DFT results

PBEsol gives Ca<sub>2</sub>TiSiO<sub>6</sub> in P4/mmm a cell volume V of 103.0 Å³ and a number of atoms in the cell of 10. vdW-DF3-opt1 gives HgAsSb in P3m1 a cell volume V of 77.76 Å³ and a number of atoms in the cell of 3. PBE gives CaNi<sub>2</sub>O<sub>4</sub> in I4<sub>1</sub>/a a cell volume V of 327.0 Å³ and a number of formula units Z of 4. r2SCAN gives MgHg4Se3Te2 in R3m a cell volume V (hexagonal axes) of 939.0 Å³, a number of formula units Z of 3 and a volume per atom of 31.30 Å³.